Simulation summary

crystal	symmetry	theory	result
Cs2MoSCl5	I4mm	r2SCAN+U+rVV10	average atomic basin volume of cesium from Bader analysis 34.7 Å^3; average atomic basin volume of molybdenum from Bader analysis 12.1 Å^3; average atomic basin volume of sulfur from Bader analysis 30.3 Å^3; average atomic basin volume of chlorine from Bader analysis 30.0 Å^3
Tl3UGe2Se6	C2/m	r2SCAN+rVV10	average atomic basin volume of thallium from Bader analysis 30.2 Å^3; average atomic basin volume of uranium from Bader analysis 20.0 Å^3; average atomic basin volume of germanium from Bader analysis 18.4 Å^3; average atomic basin volume of selenium from Bader analysis 30.1 Å^3
In8GaSn2	Immm	r2SCAN	average atomic basin volume of indium from Bader analysis 26.5 Å^3; average atomic basin volume of gallium from Bader analysis 22.2 Å^3; average atomic basin volume of tin from Bader analysis 29.5 Å^3
SrRu4Ge6	I-42m	r2SCAN	average atomic basin volume of strontium from Bader analysis 17.1 Å^3; average atomic basin volume of ruthenium from Bader analysis 17.8 Å^3; average atomic basin volume of germanium from Bader analysis 18.0 Å^3
C20H12FeN8Pt	P-1	r2SCAN+rVV10	average atomic basin volume of iron from Bader analysis 7.5 Å^3; average atomic basin volume of platinum from Bader analysis 23.2 Å^3; average atomic basin volume of carbon from Bader analysis 10.7 Å^3; average atomic basin volume of nitrogen from Bader analysis 14.8 Å^3; average atomic basin volume of hydrogen from Bader analysis 6.5 Å^3
K8As2Po	Immm	r2SCAN+rVV10	average atomic basin volume of potassium from Bader analysis 24.8 Å^3; average atomic basin volume of arsenic from Bader analysis 62.0 Å^3; average atomic basin volume of polonium from Bader analysis 71.1 Å^3
Ti5VC3	C2/m	r2SCAN	average atomic basin volume of titanium from Bader analysis 11.5 Å^3; average atomic basin volume of vanadium from Bader analysis 13.9 Å^3; average atomic basin volume of carbon from Bader analysis 14.5 Å^3
LaSc2Pd3	P4/mmm	r2SCAN	average atomic basin volume of lanthanum from Bader analysis 22.4 Å^3; average atomic basin volume of scandium from Bader analysis 10.9 Å^3; average atomic basin volume of palladium from Bader analysis 25.0 Å^3
Na3Ba2US6	C2/m	r2SCAN+rVV10	average atomic basin volume of sodium from Bader analysis 10.1 Å^3; average atomic basin volume of barium from Bader analysis 26.9 Å^3; average atomic basin volume of uranium from Bader analysis 18.5 Å^3; average atomic basin volume of sulfur from Bader analysis 35.7 Å^3
K2Zn2Mo3O12	P2_1/c	r2SCAN	average atomic basin volume of potassium from Bader analysis 20.1 Å^3; average atomic basin volume of zinc from Bader analysis 8.8 Å^3; average atomic basin volume of molybdenum from Bader analysis 10.8 Å^3; average atomic basin volume of oxygen from Bader analysis 16.4 Å^3
ScPuS3	Pnma	r2SCAN	average atomic basin volume of scandium from Bader analysis 9.9 Å^3; average atomic basin volume of plutonium from Bader analysis 20.3 Å^3; average atomic basin volume of sulfur from Bader analysis 26.5 Å^3
C11H10Br2O2	P-1	r2SCAN+rVV10	average atomic basin volume of carbon from Bader analysis 9.2 Å^3; average atomic basin volume of hydrogen from Bader analysis 6.3 Å^3; average atomic basin volume of oxygen from Bader analysis 15.4 Å^3; average atomic basin volume of bromine from Bader analysis 34.1 Å^3
ReTe2Cl12	P-1	r2SCAN+rVV10	average atomic basin volume of rhenium from Bader analysis 13.3 Å^3; average atomic basin volume of tellurium from Bader analysis 18.9 Å^3; average atomic basin volume of chlorine from Bader analysis 29.4 Å^3
C9H10N4O3	P-1	r2SCAN+rVV10	average atomic basin volume of carbon from Bader analysis 9.1 Å^3; average atomic basin volume of hydrogen from Bader analysis 4.5 Å^3; average atomic basin volume of oxygen from Bader analysis 16.1 Å^3; average atomic basin volume of nitrogen from Bader analysis 13.5 Å^3
Sc2Rh4GeSi	Amm2	r2SCAN	average atomic basin volume of scandium from Bader analysis 10.0 Å^3; average atomic basin volume of rhodium from Bader analysis 18.9 Å^3; average atomic basin volume of germanium from Bader analysis 14.2 Å^3; average atomic basin volume of silicon from Bader analysis 11.8 Å^3
NiPd3Se6	R3	r2SCAN	average atomic basin volume of nickel from Bader analysis 11.1 Å^3; average atomic basin volume of palladium from Bader analysis 16.3 Å^3; average atomic basin volume of selenium from Bader analysis 22.8 Å^3
RbCoH3	P6_3/mmc	r2SCAN	average atomic basin volume of rubidium from Bader analysis 28.2 Å^3; average atomic basin volume of cobalt from Bader analysis 12.8 Å^3; average atomic basin volume of hydrogen from Bader analysis 9.1 Å^3
CrAsSe	P2_13	r2SCAN	average atomic basin volume of chromium from Bader analysis 11.4 Å^3; average atomic basin volume of arsenic from Bader analysis 22.4 Å^3; average atomic basin volume of selenium from Bader analysis 23.7 Å^3
ZrCuIn	Cmcm	r2SCAN	average atomic basin volume of zirconium from Bader analysis 16.5 Å^3; average atomic basin volume of copper from Bader analysis 16.1 Å^3; average atomic basin volume of indium from Bader analysis 22.1 Å^3
Rb2Rh2US6	C2/m	r2SCAN	average atomic basin volume of rubidium from Bader analysis 27.4 Å^3; average atomic basin volume of rhodium from Bader analysis 14.3 Å^3; average atomic basin volume of uranium from Bader analysis 19.0 Å^3; average atomic basin volume of sulfur from Bader analysis 26.1 Å^3
Sc4CoRh2	R-3m	r2SCAN	average atomic basin volume of scandium from Bader analysis 11.8 Å^3; average atomic basin volume of cobalt from Bader analysis 18.6 Å^3; average atomic basin volume of rhodium from Bader analysis 31.1 Å^3
Sc2HfZr3N6	C2/m	r2SCAN	average atomic basin volume of scandium from Bader analysis 8.8 Å^3; average atomic basin volume of hafnium from Bader analysis 10.9 Å^3; average atomic basin volume of zirconium from Bader analysis 11.4 Å^3; average atomic basin volume of nitrogen from Bader analysis 13.0 Å^3
RbMn3Sb5	P6/mmm	r2SCAN+rVV10	average atomic basin volume of rubidium from Bader analysis 29.0 Å^3; average atomic basin volume of manganese from Bader analysis 12.3 Å^3; average atomic basin volume of antimony from Bader analysis 33.7 Å^3
MgV8O20	Pm	r2SCAN+U+rVV10	average atomic basin volume of magnesium from Bader analysis 5.0 Å^3; average atomic basin volume of vanadium from Bader analysis 7.0 Å^3; average atomic basin volume of oxygen from Bader analysis 14.7 Å^3